| formula | symmetry | functional | remark | net moment per formula unit [μB] |
|---|---|---|---|---|
| Ce5Si3 | P63/mcm | r²SCAN | - | 7.80 |
| Ta2MnFeIr2Al2 | P-4m2 | r²SCAN | another spin order may be lower | 1.00 |
| Rb2KAu3Sb2 | R-3m | r²SCAN+rVV10 | - | 0.00 |
| CaRuPb2O6 | R-3 | HSE06 | - | 2.0 |